NaCo5S8 (space group C2/m) was studied in r²SCAN shifted to the HSE06 gap, where its computed onset above band gap equals 0.39 eV, its onset of direct absorption at 10 per μm equals 1.54 eV, its direct absorption at 589 nm equals 42 per μm and its efficiency of an ideal solar cell 0.5 μm thick by direct absorption equals 21.4 %.